Calculated properties

Compound & Symmetry & Theory & Edge ratio ν$_{high}$/ν$_{low}$ of the lowest-lying vibrational band gap predicted by an ML potential (1 for a gapless spectrum) & Zero-point vibrational energy (ZPVE) from a machine-learning interatomic potential [meV per atom] & Vibrational entropy at 298 K by a learned potential [J/(mol K)] \\
\hline
Sr4Se3 & R-3m & a learned potential, harmonic, on a structure that the potential relaxed and DFT didn't & 1 & 21.1 & 292.6 \\
Co$_{15}$Ni$_{2}$Sn & Cmcm & a learned potential, harmonic, on a structure that the potential relaxed and DFT didn't & 1 & 34.9 & 533 \\
HfNb$_{2}$O$_{5}$ & P$\bar{1}$ & PET-MAD, harmonic, on a structure that the potential relaxed and DFT didn't & 1.03 & 60.9 & 165.6 \\
Sc$_{4}$Si$_{3}$ & C2/c & PET-OMat, harmonic, on a structure that the potential relaxed and DFT didn't & 1.02 & 40.2 & 188.3 \\
CaAu$_{3}$BiF$_{2}$ & P2$_{1}$/m & a learned potential, harmonic, on a structure that the potential relaxed and DFT didn't & 1 & 29.4 & 272.3 \\
TiNbB$_{2}$ & Amm2 & a learned potential, harmonic, on a structure that the potential relaxed and DFT didn't & 1.38 & 77.6 & 56.8 \\
AgAlTi$_{2}$O$_{6}$ & C2/m & PET-MAD, harmonic, on a structure that the potential relaxed and DFT didn't & 1 & 69.5 & 187 \\